Simulation summary

crystal; symmetry; method; result
monoclinic FeAl2I8; C2/m; r2SCAN+U+rVV10; "unit cell volume 847.9 Å³; number of formula units Z 2"
matlockite-type PbFI; -; DFT-PBEsol; "unit cell volume 157.8 Å³; number of formula units Z 2"
NbRu6Si5; Cmmm; DFT-PBEsol; "unit cell volume 309.8 Å³; number of atoms in the cell 24; volume per atom 12.91 Å³"
trigonal RbK3Cd2H8; P-3m1; DFT (r2SCAN); "unit cell volume 292.6 Å³; number of formula units Z 1"
orthorhombic Ti2Ta2Zn; Fmmm; DFT (r2SCAN); "unit cell volume 339.2 Å³; number of atoms in the cell 20; volume per atom 16.96 Å³"
rock-salt CrN; Fm-3m; DFT (r2SCAN); "unit cell volume (8 atoms) 71.04 Å³; volume per atom 8.880 Å³"
β-CoGa; -; BLYP; unit cell volume (Z = 1) 25.41 Å³
Ti3C2N; P63/mmc; DFT (r2SCAN); unit cell volume (12 atoms) 119.2 Å³
rhombohedral CdZnGa4O8; R3m; DFT (r2SCAN); "unit cell volume (hexagonal axes) 458.3 Å³; number of formula units Z 3"
Zr3TiN; Pm-3m; TM; unit cell volume (Z = 1) 90.18 Å³
orthorhombic Tl7Ni2F11; Cmmm; r2SCAN+U; "unit cell volume 737.6 Å³; number of atoms in the cell 40"
MgTe; Fm-3m; vdW-DF3-opt1; unit cell volume (8 atoms) 206.5 Å³